Calculated properties

With r2SCAN+rVV10, we obtain for Rh₂P(100) grown on Rh(100), lattice match 2 an interface separation energy of 5.57 J/m^2, a shortest nearest-neighbour distance across the interface of 2.70 Å and a V_CPD of -0.495 eV.
Calculations on triclinic C₁₀H₁₂FeN₆O₂PdS₄ in P1̄ with r2SCAN+rVV10 yield a largest sphere-integrated spin magnetic moment of 3.58 μB.
Calculations on orthorhombic V₄Si₂C in Pbam with r2SCAN meta-GGA yield an EFG Vzz (Si) of -4.40 ×10²¹ V/m², an asymmetry parameter of the electric field gradient at Si of 0.53, an EFG Vzz (C) of 0.19 ×10²¹ V/m² and an asymmetry parameter of the electric field gradient at C of 0.75.
With DFT (PBEsol), we obtain for the rutile-type RuO₂ (110) surface a specific surface energy of 1.33 J/m^2.
With HSE06 hybrid DFT, we obtain for Se vacancy in Y2MgSe4 in Fd-3m (remark: further charges may be stable) a (2+/1+) thermodynamic transition level above the valence band edge of 1.96 eV, a (2+/1+) thermodynamic transition level below the conduction band edge of 0.21 eV, a (1+/0) thermodynamic transition level above the valence band edge of 2.10 eV and a (1+/0) thermodynamic transition level below the conduction band edge of 0.06 eV.
With LDA (VWN), we obtain for tetragonal Co₂RuTa in I4/mmm (+1.6% biaxial strain in the (001) plane) a D(E) averaged from about 0.2 eV below to about 0.2 eV above EF of 0.965 states/eV per atom and a mean carrier speed at the Fermi energy of 2.666 10⁵ m/s.
Calculations on cubic MgPb₃O in Pm3̄m with OFR2 (remark: doubtful) yield a D(E) averaged from about 0.2 eV below to about 0.2 eV above EF of 0.396 states/eV per atom.
With r2SCAN meta-GGA, we obtain for rhombohedral Zn₃BaK₂F₁₂ in R3̄m a mean Bader basin volume V_Bader of K of 22.1 Å^3, a mean Bader basin volume V_Bader of Ba of 21.7 Å^3, a mean Bader basin volume V_Bader of Zn of 7.6 Å^3 and a mean Bader basin volume V_Bader of F of 15.1 Å^3.